## Y4MgH6 (I4/mmm)
r2SCAN meta-GGA results
energy to give off H2: 2.37 eV per molecule
mass that the first step gives off as H2: 1.57 %